DFT results

When Al1 Hf3 Mn2 in P4/mmm is calculated with DFT (r2SCAN), the main component V_zz of the EFG tensor at Mn is 2.25 ×10²¹ V/m², the η of the EFG at Mn is 0.00, the magnitude of e²qQ/h at the Mn site is 18.0 MHz, the highest ν_NQR(Mn) is 5.39 MHz, the main component V_zz of the EFG tensor at Al is -0.63 ×10²¹ V/m² and the η of the EFG at Al is 0.00.
We ran DFT (r2SCAN) on C1 In1 Ti2 in R3m and found that its main component V_zz of the EFG tensor at In is -22.5 ×10²¹ V/m², its η of the EFG at In is 0.00, its magnitude of e²qQ/h at the In site is 421 MHz, its highest ν_NQR(In) is 70.1 MHz, its main component V_zz of the EFG tensor at C is 0.31 ×10²¹ V/m² and its η of the EFG at C is 0.00.
When Al1 O4 P1 in P21 is calculated with DFT (r2SCAN), the main component V_zz of the EFG tensor at Al is 0.26 ×10²¹ V/m², the η of the EFG at Al is 0.74, the magnitude of e²qQ/h at the Al site is 0.921 MHz, the highest ν_NQR(Al) is 0.254 MHz, the main component V_zz of the EFG tensor at P is 0.44 ×10²¹ V/m² and the η of the EFG at P is 0.23.
When O8 S2 Tl1 V1 in P-3 is calculated with r2SCAN+U, the main component V_zz of the EFG tensor at Tl is 6.46 ×10²¹ V/m², the η of the EFG at Tl is 0.00, the main component V_zz of the EFG tensor at V is 7.45 ×10²¹ V/m², the η of the EFG at V is 0.00, the magnitude of e²qQ/h at the V site is 9.37 MHz and the highest ν_NQR(V) is 2.01 MHz.
When K3SnGe2Br9 in P-3m1 is calculated with r2SCAN+rVV10, the main component V_zz of the EFG tensor at Sn is -1.30 ×10²¹ V/m², the η of the EFG at Sn is 0.00, the main component V_zz of the EFG tensor at Ge is -0.044 ×10²¹ V/m², the η of the EFG at Ge is 0.00, the magnitude of e²qQ/h at the Ge site is 0.207 MHz and the highest ν_NQR(Ge) is 0.035 MHz.
When Cu3 F2 S2 in P21/c is calculated with DFT (r2SCAN), the main component V_zz of the EFG tensor at S is 9.08 ×10²¹ V/m², the η of the EFG at S is 0.46, the magnitude of e²qQ/h at the S site is 15.2 MHz, the highest ν_NQR(S) is 7.88 MHz, the main component V_zz of the EFG tensor at F is 12.9 ×10²¹ V/m² and the η of the EFG at F is 0.18.
When BaSr2RuO6 in P21/c is calculated with DFT (r2SCAN), the main component V_zz of the EFG tensor at Ba is -14.6 ×10²¹ V/m², the η of the EFG at Ba is 0.40, the magnitude of e²qQ/h at the Ba site is 83.4 MHz, the highest ν_NQR(Ba) is 42.8 MHz, the main component V_zz of the EFG tensor at Sr is -6.00 ×10²¹ V/m² and the η of the EFG at Sr is 0.90.
When As2 Ba1 F12 in P1 is calculated with r2SCAN+rVV10, the main component V_zz of the EFG tensor at Ba is 2.46 ×10²¹ V/m², the η of the EFG at Ba is 0.70, the magnitude of e²qQ/h at the Ba site is 14.1 MHz and the highest ν_NQR(Ba) is 7.59 MHz.
When As3 Cu1 Pd4 Y2 in P-4m2 is calculated with DFT (r2SCAN), the main component V_zz of the EFG tensor at Y is -2.02 ×10²¹ V/m², the η of the EFG at Y is 0.50, the main component V_zz of the EFG tensor at Cu is 1.74 ×10²¹ V/m², the η of the EFG at Cu is 0.00, the magnitude of e²qQ/h at the Cu site is 9.27 MHz and the highest ν_NQR(Cu) is 4.63 MHz.
We ran r2SCAN+rVV10 on Br6 In1 K1 Tl2 in R-3 and found that its main component V_zz of the EFG tensor at In is 0.129 ×10²¹ V/m², its η of the EFG at In is 0.00, its magnitude of e²qQ/h at the In site is 2.42 MHz, its highest ν_NQR(In) is 0.403 MHz, its main component V_zz of the EFG tensor at Br is 22.2 ×10²¹ V/m² and its η of the EFG at Br is 0.17.
When In2 Sn1 Te4 Th1 in P2/m is calculated with r2SCAN+rVV10, the main component V_zz of the EFG tensor at Th is -9.22 ×10²¹ V/m², the η of the EFG at Th is 0.44, the magnitude of e²qQ/h at the Th site is 694 MHz, the highest ν_NQR(Th) is 201 MHz, the main component V_zz of the EFG tensor at Sn is 4.36 ×10²¹ V/m² and the η of the EFG at Sn is 0.17.
When TlUSbO6 in Imma is calculated with DFT (r2SCAN), the main component V_zz of the EFG tensor at Tl is -18.0 ×10²¹ V/m², the η of the EFG at Tl is 0.14, the main component V_zz of the EFG tensor at U is -26.8 ×10²¹ V/m², the η of the EFG at U is 0.19, the main component V_zz of the EFG tensor at Sb is -2.48 ×10²¹ V/m² and the η of the EFG at Sb is 0.78.
When Hf2MoC3 in P-3m1 is calculated with DFT (r2SCAN), the main component V_zz of the EFG tensor at Hf is 3.98 ×10²¹ V/m², the η of the EFG at Hf is 0.00, the magnitude of e²qQ/h at the Hf site is 324 MHz, the highest ν_NQR(Hf) is 69.5 MHz, the main component V_zz of the EFG tensor at Mo is -7.24 ×10²¹ V/m² and the η of the EFG at Mo is 0.00.
We ran DFT (r2SCAN) on Sc3AlN in Cmmm and found that its main component V_zz of the EFG tensor at Al is 1.80 ×10²¹ V/m², its η of the EFG at Al is 0.12, its magnitude of e²qQ/h at the Al site is 6.36 MHz, its highest ν_NQR(Al) is 1.90 MHz, its main component V_zz of the EFG tensor at N is -0.42 ×10²¹ V/m² and its η of the EFG at N is 0.25.
When Ni8Bi8SI in P4 is calculated with DFT (r2SCAN), the main component V_zz of the EFG tensor at S is -3.10 ×10²¹ V/m², the η of the EFG at S is 0.00, the magnitude of e²qQ/h at the S site is 5.21 MHz, the highest ν_NQR(S) is 2.60 MHz, the main component V_zz of the EFG tensor at I is -22.6 ×10²¹ V/m² and the η of the EFG at I is 0.00.
When Cu1 Fe1 Zn3 in P21/m is calculated with DFT (r2SCAN), the main component V_zz of the EFG tensor at Fe is 4.23 ×10²¹ V/m², the η of the EFG at Fe is 0.66, the main component V_zz of the EFG tensor at Cu is -1.62 ×10²¹ V/m², the η of the EFG at Cu is 0.45, the magnitude of e²qQ/h at the Cu site is 8.60 MHz and the highest ν_NQR(Cu) is 4.44 MHz.